First-principles data

compound	symmetry	system	method	result
CuNi3O4	C2/m	-	r2SCAN+U+rVV10	calculated minimum vertical gap between the valence and conduction bands 1.93 eV
YAgGe$_{2}$	P2$_{1}$/m	-	DFT (r2SCAN)	real permittivity ε′ at 633 nm 5.8; imaginary relative permittivity (2nk) at 633 nm 24
MgC$_{2}$	P4$_{2}$/mnm	(110) in-plane biaxial strain of +0.8%	DFT (r2SCAN)	strain energy per atom 0.982 meV/atom; ⟨σ$_{∥}$⟩ (tension positive) 1.526 GPa
PtAu$_{5}$	Cmmm	-	DFT (r2SCAN)	minimum optical phonon frequency ω$_{min}$ at the Γ point (imaginary modes negative) 70.45 cm-1